TiVN2 [P4/mmm], (100) surface plane, top layer TiN, then VN and, on the other side, top layer VN, then TiN; r²SCAN; avg. surface energy γs: 2.94 J/m²; mean tensile surface stress τ (in-plane average): 2.2 N/m
Mg3Au2Sn [P4/mmm], (100) surface plane, top layer 3 Mg, then Au2Sn and, on the other side, top layer Au2Sn, then 3 Mg; r²SCAN; avg. surface energy γs: 0.99 J/m²; mean tensile surface stress τ (in-plane average): 0.4 N/m
Ag2ZnF5 [Cc], (001) surface plane, top layer F, then Ag; r²SCAN; avg. surface energy γs: 0.41 J/m²; mean tensile surface stress τ (in-plane average): 0.5 N/m
luzonite-type Ga3AlAs4, (110) surface plane, top layer Ga2As2, then GaAlAs2 and, on the other side, top layer GaAlAs2, then Ga2As2; r²SCAN; avg. surface energy γs: 0.75 J/m²; mean tensile surface stress τ (in-plane average): 0.5 N/m
Y3BiO7 [P-1], (010) surface plane, top layer 3 O, then Y and, on the other side, top layer O, then O and 2 O; r²SCAN; avg. surface energy γs: 1.04 J/m²; ESS − EV (filled surface states): 0.41 eV; E_CBM − ESS (lowest unoccupied surface state): 0.87 eV; mean tensile surface stress τ (in-plane average): 2.0 N/m
InAlP2 [P-4m2], (100) surface, ending in InP over AlP and, on the other side, ending in AlP over InP; r²SCAN; avg. surface energy γs: 0.86 J/m²; E_CBM − ESS (lowest unoccupied surface state): 0.63 eV; mean tensile surface stress τ (in-plane average): 0.5 N/m
Ti3Cu4 [I4/mmm], (101) surface plane, top layer Ti, then Cu and Ti and, on the other side, top layer Cu, then Ti; r²SCAN; avg. surface energy γs: 2.33 J/m²; mean tensile surface stress τ (in-plane average): 2.0 N/m
YMgIn [P-62m], (0001) surface plane, top layer Y3In, then Mg3In2 and, on the other side, top layer Mg3In2, then Y3In; r²SCAN; avg. surface energy γs: 1.30 J/m²; mean tensile surface stress τ (in-plane average): 0.4 N/m
Ba3VO5 [I4/mcm], (110) surface plane, top layer Ba, then Ba2O2 and, on the other side, top layer 2 O, then Ba2V2O4; r2SCAN+U; avg. surface energy γs: 0.70 J/m²; ESS − EV (filled surface states): 0.60 eV; mean tensile surface stress τ (in-plane average): 0.7 N/m
Ca5Pd2In [I4/mcm], (110) surface plane, top layer 2 Ca, then Ca2In2 and, on the other side, top layer Pd, then Ca4Pd2; r²SCAN; avg. surface energy γs: 0.82 J/m²; mean tensile surface stress τ (in-plane average): 0.2 N/m
Nb5Ge [Cmmm], (110) surface plane, top layer Ge, then Nb and, on the other side, top layer Nb, then Nb and Nb; r²SCAN; avg. surface energy γs: 2.28 J/m²; mean tensile surface stress τ (in-plane average): 3.2 N/m
strontium dodecahydro-closo-dodecaborate (SrB12H12) [P31c], (11-20) surface plane, top layer H (out of BH2), then H (out of BH), H, B (out of BH), BH, B, BH (out of BH2) and BH and, on the other side, top layer H (out of BH2), then H (out of BH), H, B (out of BH), H, B, B, BH (out of BH2) and BH; r²SCAN; avg. surface energy γs: 0.16 J/m²; ESS − EV (filled surface states): 0.28 eV; E_CBM − ESS (lowest unoccupied surface state): 0.37 eV; mean tensile surface stress τ (in-plane average): 0.0 N/m